Simulation summary

Task: estimate the r²SCAN result for KSe$_2$Zr [P6$_3$/mmc].
Answer: volume of the conventional unit cell 204.0 Å³ and number of atoms in the cell 8